We ran DFT (PBE) on La11Ni4In9 (Cmmm) and found that its total magnetic moment per formula unit is 0.00 μB.